{"compound": "ThMnSnN", "space_group": "P2_1/m", "method": "r2SCAN+rVV10", "total spin moment per formula unit [μB]": 0.00}
{"compound": "NiPd5", "space_group": "P4/mmm", "method": "r²SCAN", "total spin moment per formula unit [μB]": 2.67}
{"compound": "PuAl3", "space_group": "Pm-3m", "method": "PBEsol+SOC", "total spin moment per formula unit [μB]": 0.00}
{"compound": "Co2Pt2Ni3", "space_group": "C2/m", "method": "LDA", "total spin moment per formula unit [μB]": 6.05}
{"compound": "Cs2LiCuF6", "space_group": "P-3m1", "method": "r²SCAN", "total spin moment per formula unit [μB]": 2.0}
{"compound": "Ba2Cd(BO3)2", "space_group": "R-3m", "method": "r²SCAN", "total spin moment per formula unit [μB]": 0.00}
{"compound": "NiC2O4", "space_group": "P2_1/c", "method": "r2SCAN+U", "total spin moment per formula unit [μB]": 0.00}
{"compound": "CsAuHfS3", "space_group": "Cmcm", "method": "HSEsol", "total spin moment per formula unit [μB]": 0.00}
{"compound": "ZnTa2O5", "space_group": "Pmmm", "method": "r²SCAN", "total spin moment per formula unit [μB]": 0.00}
{"compound": "Mg2NiCuGeP", "space_group": "Pmm2", "method": "GGA-PBEsol", "total spin moment per formula unit [μB]": 0.00}
{"compound": "Al2WO6", "space_group": "P4_2/mnm", "method": "r²SCAN", "total spin moment per formula unit [μB]": 0.00}
{"compound": "NdIrSb", "space_group": "P6_3mc", "method": "r²SCAN", "remark": "4f moments left out", "total spin moment per formula unit [μB]": 0.00}
{"compound": "In2Ge", "space_group": "P6_3/mmc", "method": "r²SCAN", "total spin moment per formula unit [μB]": 0.00}
{"compound": "MoGe", "space_group": "P2_13", "method": "r²SCAN", "total spin moment per formula unit [μB]": 0.00}
{"compound": "ThAuSi", "space_group": "P63/mmc", "method": "r²SCAN", "total spin moment per formula unit [μB]": 0.00}
{"compound": "Ca2SiB2O7", "space_group": "P-42_1m", "method": "r2SCANh", "total spin moment per formula unit [μB]": 0.00}
{"compound": "ZrPt", "space_group": "Cmcm", "method": "r²SCAN", "total spin moment per formula unit [μB]": 0.00}
{"compound": "V(PO4)(OH)", "space_group": "P-1", "method": "r2SCAN+U", "total spin moment per formula unit [μB]": 1.00}
{"compound": "LiCrO4", "space_group": "Cmcm", "method": "r²SCAN", "total spin moment per formula unit [μB]": 1.00}
{"compound": "Mg5Ag4", "space_group": "I4/mmm", "method": "r²SCAN", "total spin moment per formula unit [μB]": 0.00}
{"compound": "ZnNi2(BO3)2", "space_group": "Pnnm", "method": "r2SCAN+U", "total spin moment per formula unit [μB]": 0.00}
{"compound": "CsAuO", "space_group": "I4/mmm", "method": "r²SCAN", "total spin moment per formula unit [μB]": 0.00}
{"compound": "Cr5Ga", "space_group": "C2/m", "method": "HSE06+D3", "total spin moment per formula unit [μB]": 0.00}
{"compound": "InSn2VCl8", "space_group": "P-1", "method": "r2SCAN+U+rVV10", "total spin moment per formula unit [μB]": 2.00}